Computed values

| compound | functional | unit-cell volume (4 atoms) [Å³] |
|---|---|---|
| L12 Ni₃Pt | DFT-LDA | 45.17 |